r2SCAN run on SrGa2 [#191], (0001) surface plane, terminated by a half layer of Sr, with 2 Ga beneath finished: surface energy = 1.0 J/m2
r2SCAN+rVV10 run on Ba6BiP3 [#31], (211) surface plane finished: surface energy = 0.6 J/m2
r2SCAN run on YAlC [#63], (110) surface plane finished: surface energy = 1.4 J/m2
r2SCAN run on BaCa3Ti8F40 [#8], (111) surface plane (remark: perhaps lowered by a distortion) finished: surface energy = 0.2 J/m2
r2SCAN run on Pt5ZnP [P4/mmm], (113) surface finished: surface energy = 1.6 J/m2
r2SCAN run on Sr24Hf6O35Te [#1], (110) surface plane finished: surface energy = 0.8 J/m2
HISS run on Pd3In [Pm-3m], (311) surface, 7.2 Å film (remark: doubtful: it includes the strain energy of another functional's geometry) finished: surface energy = 1.4 J/m2
r2SCAN run on Fe6Ge5 [#12], (021) surface plane, terminated by 3 Ge, with 2 Fe beneath finished: surface energy = 1.2 J/m2
r2SCAN run on Bi4As2Se3 [P-3m1], (0001) surface finished: surface energy = 0.0 J/m2
r2SCAN run on HfRuSb [F-43m], (100) surface finished: surface energy = 1.5 J/m2
r2SCAN run on Hg2Ge2As3P [#5], (10-1) surface plane finished: surface energy = 0.6 J/m2
r2SCAN run on CaNiGa3 [Pm-3m], (210) surface, no spin (remark: perhaps lowered by a distortion) finished: surface energy = 0.7 J/m2
r2SCAN run on Ti3Sn2O10 [#35], (010) surface plane, terminated by 5 O, with Ti6Sn4O10 beneath finished: surface energy = 0.9 J/m2
r2SCAN run on AgCuHgSnS4 [I-4], (101) surface finished: surface energy = 0.4 J/m2
r2SCAN run on layered double perovskite La2CuSnO6, (101) surface plane finished: surface energy = 1.2 J/m2
r2SCAN run on NbMnP [#62], (001) surface plane, Mn-terminated, with P beneath finished: surface energy = 2.0 J/m2